Compound  Space group  System  Functional  Result
monoclinic CaPbBr4  C2/m, monoclinic  -  r²SCAN+rVV10  average volume per atom 34 Å³/atom
orthorhombic EuInCl3  Cmcm, orthorhombic  -  r²SCAN+rVV10  unsigned quadrupole coupling constant (QCC) of In 30.1 MHz; In NQR frequency ν_NQR (highest line) 4.95 MHz
tetragonal Co3Pt  I4/mmm, tetragonal  uniaxial [001] strain of -1.5%  PBEsol+DMFT  maximum dynamically screened moment of a d shell in the paramagnetic state 0.902 μ_B; largest instantaneous d-electron local moment 1.669 μ_B; quasi-particle mass in units of the bare band mass 2.338
rhombohedral CoZr16Br31  R3m, rhombohedral  -  r²SCAN+rVV10  average volume per atom 25 Å³/atom
triclinic ZnGaAlTe2Se2  P1, triclinic  electrons in the conduction band  HSE06+SOC  thermoelectric power (TEP) at 600 K with doping of 1e+18 per cubic centimetre -537 μV/K; thermoelectric power (TEP) at 600 K with doping of 1e+19 per cubic centimetre -344 μV/K; thermoelectric power (TEP) at 600 K with doping of 1e+20 per cubic centimetre -182 μV/K; thermoelectric power (TEP) at 600 K with doping of 1e+21 per cubic centimetre -72 μV/K
monoclinic V2Te9  C2/c, monoclinic  (11-1) surface, top layer Te, then Te and Te, from the bulk band edges  r²SCAN+rVV10  surface EA 4.2 eV
Cu9GeV3Se12  Cmm2  double counting: fixed, bands: pbesol, kelvin: 600  PBEsol+DMFT at 600 K with a fixed double counting  magnetic-ion contribution to the states at the poorer edge of the DMFT gap (0 if there is no gap or a wide band sets it) 0.00 %
orthorhombic Y3ScGe2C  Immm, orthorhombic  -  DFT-r2SCAN  ε″ (interband, 0.5 eV) 21; ε″ (interband, 0.75 eV) 23; ε″ (interband, 1 eV) 19; ε″ (interband, 1.25 eV) 15; ε″ (interband, 1.5 eV) 15; ε″ (interband, 2 eV) 19
Cmcm ScGe(010) on Pmc21 AlInN2(010) [wurtzite (10-10)]  -  -  r²SCAN+rVV10  minimum interfacial distance 1.95 angstrom; dipole-induced potential shift at the interface -1.26 eV
rhombohedral GeAs  R3m, rhombohedral  evaluated at temperature T = 600 K  r²SCAN+rVV10  ω at 50% κ_ph accumulation (100 nm grains) 74 cm⁻¹; ω at 90% κ_ph accumulation (100 nm grains) 116 cm⁻¹
orthorhombic Sc3P  Pnma, orthorhombic  -  DFT-r2SCAN  centroid of the Sc-projected phonon DOS 188 cm⁻¹; centroid of the P-projected phonon DOS 251 cm⁻¹
tetragonal BaRuAuP  P4/nmm, tetragonal  -  DFT-HSE06  calculated fundamental gap including spin–orbit effects 0.00 eV
tetragonal ThRh2B2C  I4/mmm, tetragonal  -  DFT-r2SCAN  electronic density of states near the Fermi level (within about 0.4 eV) 0.201 states/eV per atom
orthorhombic LaSc3  Imm2, orthorhombic  -  DFT-r2SCAN  density of electronic states at ε_F 1.45 per eV per atom
trigonal Li2HfN2  P-3m1, trigonal  -  DFT-r2SCAN  r²SCAN energy gap without spin-orbit interaction 2.27 eV
rhombohedral Ca3Rh2  R-3, rhombohedral  -  DFT-r2SCAN  product of resistivity and electron mean free path along the least favourable axis 41.0 ×10⁻¹⁶ Ω m²
BiGeTe3  P-31m  I on Te's site, in the growth that favours it most  r²SCAN+rVV10 with HSE06 band edges  ΔE_f(q = +1) with the Fermi energy at the VBM 0.71 eV; ΔE_f(q = 0) with the Fermi energy at the VBM 1.43 eV; ΔE_f(q = -1) with the Fermi energy at the VBM 1.79 eV
Sr2Ir2In3  C2/m  -  DFT-r2SCAN  modulus of rigidity (G) 33.3 GPa; elastic modulus (E) 86.4 GPa; Poisson's ratio σ 0.30; crystal density 8.84 g/cc; K 66.9 GPa; universal anisotropic index 1.3
orthorhombic CdHg3S2Se2  Amm2, orthorhombic  -  DFT-r2SCAN  crystal density 7.014 g/cc; mean distance to the closest neighbouring atom 2.595 angstrom; a 4.283 angstrom; lattice constant b 8.552 angstrom; lattice constant c 12.11 angstrom; avg. distance from Se to its 4 NNs 2.663 angstrom
rhombohedral Pu2Ir3Zn  R-3m, rhombohedral  -  DFT-r2SCAN  average volume per atom 18 Å³/atom
orthorhombic CeRuFe  Imma, orthorhombic  -  PET-OMat-S (machine-learned potential)  E_form -0.2 eV atom⁻¹
triclinic Co7Al12  P-1, triclinic  -  DFT-r2SCAN  maximum spin moment within an atomic sphere 1.11 μ_B
C6H15N3O7  P21  at 1.5 GPa  HSE06+D3(BJ)  lowest optical phonon frequency at Γ (imaginary shown as negative) 43.30 cm⁻¹
monoclinic Ba2B2O5  P21/c, monoclinic  (001) surface, top layer O, then Ba, from the bulk band edges  DFT-r2SCAN  surface EA 0.1 eV